Calculated properties

With hybrid DFT (HSE06), we obtain for Ba4SbCl5 (space group Immm) a conventional cell volume (Z = 2) of 768.1 Å³.
Calculations on In4NAsBi2 (space group P3m1) with PET-OMat-S (machine-learned potential) yield a conventional cell volume (8 atoms) of 245.6 Å³.
Calculations on ZrTiAg (space group No. 107) with rev-vdW-DF2 yield a conventional cell volume of 113.5 Å³, a number of atoms in the cell of 6 and a volume per atom of 18.92 Å³.
Calculations on La2Pt4Sn3Bi (space group No. 115) with DFT (r2SCAN) yield a conventional cell volume of 234.2 Å³ and a number of formula units Z of 1.